Task: estimate the Boltzmann transport at a constant relaxation time (r2SCAN's bands fitted to HSE06's, with spin-orbit coupling) result for ZnGa2GeN4 (space group I-42m, tetragonal) (temperature: 600, bands: hse06, doping: 19).
Answer: p-type Seebeck coefficient S (10¹⁹ cm⁻³, 600 K, CRTA) 518 uV/K, conductivity effective mass m*c for 10¹⁹ cm⁻³ p-type doping at 600 K 1.01 mₑ, Nv*K* for 10¹⁹ holes/cm³ at T = 600 K 4.6, power factor S²σ at optimal hole doping at 600 K for a relaxation time of 10 fs 59.8 μW/(cm K²), peak thermoelectric power factor (PF) for holes along the most favourable axis at 600 K with a constant relaxation time of 10 fs 62.0 μW/(cm K²) and ratio of the maximum p-type power factor along the best axis to the worst-axis power factor at the same carrier concentration and 600 K 1.1

Q: What does Boltzmann transport at a constant relaxation time (r2SCAN's bands fitted to HSE06's, with spin-orbit coupling) give for CdI2-type stannic selenide (temperature: 600, bands: hse06, doping: 19)?
A: The p-type Seebeck coefficient S (10¹⁹ cm⁻³, 600 K, CRTA) is 469 uV/K, the conductivity effective mass m*c for 10¹⁹ cm⁻³ p-type doping at 600 K is 0.74 mₑ, the Nv*K* for 10¹⁹ holes/cm³ at T = 600 K is 4.2, the power factor S²σ at optimal hole doping at 600 K for a relaxation time of 10 fs is 36.0 μW/(cm K²), the peak thermoelectric power factor (PF) for holes along the most favourable axis at 600 K with a constant relaxation time of 10 fs is 56.7 μW/(cm K²) and the ratio of the maximum p-type power factor along the best axis to the worst-axis power factor at the same carrier concentration and 600 K is 2.3.